With HSE06, we obtain for KSr2SbO (P4/mmm) an average volume per atom of 27 A^3/atom. With r2SCAN+rVV10, we obtain for Co4Pd (I4/m) a mass per unit volume of 9.79 g/cc, a formation energy with respect to competing phases of 71 meV/atom, an atomization energy per atom of 4.82 eV per atom and a N(EF) of 0.85 per eV per atom. Calculations on ordered CdTe0.5Se0.5 (I-42d) with r2SCAN+rVV10 yield a stiffness matrix element C11 of 58.5 GPa, a stiffness matrix element C12 of 42.5 GPa, a stiffness matrix element C13 of 42.7 GPa, a stiffness matrix element C33 of 58.8 GPa, a stiffness matrix element C44 of 20.7 GPa and a stiffness matrix element C66 of 20.1 GPa. With r²SCAN, we obtain for Zr3Co8Zn (R3m) a mass per unit volume of 8.34 g/cc, a formation energy with respect to competing phases of 29 meV/atom, an atomization energy per atom of 4.87 eV per atom and a N(EF) of 1.02 per eV per atom. Calculations on (VO)2(SO4)2·H2O (P-1) with r2SCAN+U+rVV10 yield a heat of formation of -1.7 eV per atom. Calculations on Ba2Ag3Al5 (Ibam) with r²SCAN yield an abs. cross section per particle volume (small sphere in water, 400–700 nm) of 21 μm²/μm³ and an abs. cross section per particle volume (small sphere in water, 700–1350 nm) of 5.6 μm²/μm³. Calculations on HfNbS4 (C2/m) with r2SCAN+rVV10 yield a mean Bader atomic volume of hafnium of 11.9 Å³, a mean Bader atomic volume of niobium of 12.3 Å³ and a mean Bader atomic volume of sulfur of 25.1 Å³. Calculations on YNiSi3 (Cmmm) with r²SCAN yield an electron-phonon resistivity at 300 K of 29 μΩ-cm.